{"compound": "ScBN2", "space_group": "#38", "method": "rev-vdW-DF2", "cell volume [Å³]": 77.67, "number of formula units Z": 2}
{"compound": "CoAg2Cu", "space_group": "#187", "method": "GGA-PBE", "cell volume V [Å³]": 59.25, "number of atoms in the cell": 4, "volume per atom [Å³]": 14.81}